DFT results

At the MACE-MPA-0+D3(BJ) (machine-learned potential) level, monoclinic ZrCaP₂O₈ (space group C2/m) shows a bulk modulus of 62 GPa.
At the SevenNet-l3i5 (machine-learned potential) level, Ca3In4O9 (space group R32) shows a bulk modulus of 122 GPa.
At the r²SCAN+rVV10 level, monoclinic Ag₂BaSiSe₂S₂ (space group C2) shows a bulk modulus of 46 GPa.
At the GGA-PBEsol level, cubic RhZrLiGe (space group F4̄3m) shows a bulk modulus of 148 GPa.